[DFT (r2SCAN)] PbAgCa (space group P-6m2, no. 187): unit cell volume = 231.5 Å³, number of atoms in the cell = 9, volume per atom = 25.72 Å³
[DFT (r2SCAN)] skutterudite CoP3: volume of the unit cell (32 atoms) = 454.1 Å³
[DFT (r2SCAN)] Cd4Se3Te (space group R3m, no. 160): unit cell volume (hexagonal axes) = 729.0 Å³, number of formula units Z = 3
[DFT (r2SCAN)] NiAs-type MnSe: cell volume (4 atoms) = 78.96 Å³
[r2SCAN+rVV10] Li2HgS2 (space group C2/m): conventional cell volume = 195.7 Å³, number of atoms in the cell = 10
[DFT-PBEsol] Nb2CN (space group Pmmn, no. 59): unit cell volume (8 atoms) = 86.24 Å³
[DFT (r2SCAN)] LiK2Sb3O9 (space group Pn-3, no. 201): volume of the unit cell = 846.6 Å³, number of atoms in the cell = 60, volume per atom = 14.11 Å³
[PET-OMat-S (machine-learned potential)] hexagonal Mg2Ni (space group P6222): cell volume (Z = 6) = 305.6 Å³